Calculated properties

(NO)(SO3Cl) [P21/c, no. 14] by r2SCAN+rVV10 => volume of the unit cell (28 atoms) 423.9 Å³
TaBe2B6 [P63/mmc, no. 194] by r²SCAN => cell volume (18 atoms) 141.8 Å³
C12H12S4 [P21/c] by LDA => conventional cell volume 1024 Å³, number of atoms in the cell 112
Mg2Ir5NiC2 [P4/mbm, no. 127] by PBE => volume of the conventional unit cell (20 atoms) 254.6 Å³
Pt5Al7 [Amm2, no. 38] by HSE06 => volume of the conventional unit cell (Z = 2) 361.0 Å³
L12 Fe3Ga [Pm-3m] by r²SCAN => unit-cell volume 48.20 Å³, number of atoms in the cell 4
Tl3CdF5 [P4/nmm, no. 129] by r2SCAN+rVV10 => unit cell volume 333.0 Å³, number of atoms in the cell 18, volume per atom 18.50 Å³
Ba2MgTe3 [Pnma, no. 62] by r²SCAN => volume of the unit cell (Z = 4) 911.3 Å³
NbMo3Se6Te2 [P3m1] by r2SCAN+D3(BJ) => volume of the conventional unit cell (Z = 1) 264.0 Å³
antimony tritelluride (Sb2Te3) [Pnma, no. 62] by SevenNet-0+D3(BJ) (machine-learned potential) => conventional cell volume (20 atoms) 631.9 Å³, volume per atom 31.59 Å³
Ti3Ru2Cu [P4/mmm, no. 123] by PET-MAD-S 1.6 (machine-learned potential) => cell volume V (6 atoms) 87.07 Å³, volume per atom 14.51 Å³
BiSc6Te5 [C2/m, no. 12] by r2SCAN+rVV10 => cell volume 611.8 Å³, number of atoms in the cell 24, volume per atom 25.49 Å³